Computed values

r²SCAN with HSE06 band edges gives a cadmium vacancy (VCd) in HgCdO2 (space group C2/m) (in equilibrium with the competing phases the host would decompose into) (remark: further charges may be stable; The perfect crystal gains by a distortion that a defect or a carrier set off in the larger supercell, so it is probably unstable at 0 K, and these numbers are for the undistorted form) a formation energy with Fermi level in mid gap of 4.34 eV.
r²SCAN with HSE06 band edges predicts that a tellurium substitutional on arsenic (TeAs) in Sr2Zn2As3 (space group C2/m) (most favourable growth environment for this defect, position 4i, (x, y, z) = (0.35, 0, 0.71)) has a formation energy with Fermi level in mid gap of 1.35 eV.
r²SCAN+rVV10 with HSE06 band edges predicts that a nitrogen substitutional on sulfur (NS) in HgIn4P4S (space group R3m) (at the allowed chemical potentials that minimize its formation energy) has a formation energy with Fermi level in mid gap of 3.12 eV.
r²SCAN with HSE06 band edges predicts that a native sulfur interstitial (S_i) in chalcopyrite silver aluminium sulfide (space group I-42d) (at the allowed chemical potentials that minimize its formation energy) has a formation energy with Fermi level in mid gap of 1.72 eV.
r²SCAN+rVV10 with HSE06 band edges predicts that a sulfur vacancy (VS) in AuPS4 (space group P-1) (most favourable growth environment for this defect, position 2i, (x, y, z) = (0.19, 0.77, 0.48)) (remark: From another starting structure this defect rearranged the whole cell, so a lower form exists, its energies are upper limits, and its levels may be wrong) has a formation energy with Fermi level in mid gap of 1.41 eV.
r²SCAN with HSE06 band edges predicts that F on S's site in stannite Cu2ZnGeS4 (space group I-42m) (in the growth that favours it most) has a formation energy with Fermi level in mid gap of 1.58 eV.
r²SCAN+rVV10 with HSE06 band edges predicts that F on S's site in CsCuS4 (space group P212121) (site 4a at 0.18 0.9 0.1, in the growth that favours it most) has a formation energy with Fermi level in mid gap of 1.24 eV.
r²SCAN with HSE06 band edges predicts that Hg on Cu's site in wurtzite-stannite Cu2HgGeS4 (space group Pmn21) (in the growth that favours it most) (remark: further charges may be stable) has a formation energy with Fermi level in mid gap of 0.43 eV.
r²SCAN with HSE06 band edges predicts that a sulfur substitutional on oxygen (SO) in β-zinc oxalate (4e site, x = 0.2, y = 0.2, z = 0.82, in the growth limit that most favours the defect) (remark: further charges may be stable) has a formation energy with Fermi level in mid gap of 1.30 eV.
r²SCAN with HSE06 band edges predicts that Sn vacancy in Be2Sn2As3P (space group C2) (in the growth that favours it most) has a formation energy with Fermi level in mid gap of 2.06 eV.
r²SCAN+rVV10 with HSE06 band edges predicts that sulfur on the tin site (SSn) in 1T-SnSeS (at the allowed chemical potentials that minimize its formation energy) (remark: further charges may be stable) has a formation energy with Fermi level in mid gap of 1.52 eV.
r²SCAN with HSE06 band edges gives indium on the sulfur site (InS) in orthorhombic AIS (4a site (0.09, 0.13, 0.38), most favorable growth conditions for the defect) (remark: further charges may be stable) a formation energy with Fermi level in mid gap of 2.45 eV.